When NiSi$_{2}$ (nickel disilicide) (Fm$\bar{3}$m, no. 225) is calculated with DFT (LDA), the density of states within about 0.2 eV of the Fermi level is 0.289 states/eV per atom and the mean Fermi velocity is 6.725 10⁵ m/s.